| Compound | Space group | Theory | Result |
|---|---|---|---|
| Cu2Mo(NH3)4(CN)8 | Fdd2 | r2SCAN+rVV10 | μ_0M 0.057 T |
| CeAm3O8 | R-3m | DFT-r2SCAN | μ_0M 1.11 T; spin polarization at the Fermi level 100 % |
| Hf2Cr3Fe | C2/m | DFT-r2SCAN | μ_0M 0.33 T; spin polarization at the Fermi level 26 % |
| VFe2Pd5 | Pbam | DFT-r2SCAN | μ_0M 0.51 T; spin polarization at the Fermi level -51 % |
| CrAu8Al2 | C2/m | DFT-r2SCAN | μ_0M 0.27 T; spin polarization at the Fermi level 23 % |
| Sc6ZnIn | P4/mmm | DFT-r2SCAN | μ_0M 0.19 T; spin polarization at the Fermi level 70 % |
| Ca6RhPd | C2/m | r2SCAN+rVV10 | μ_0M 0.007 T; spin polarization at the Fermi level -2 % |
| Sc5Zr | P-62m | DFT-r2SCAN | μ_0M 0.030 T; spin polarization at the Fermi level -14 % |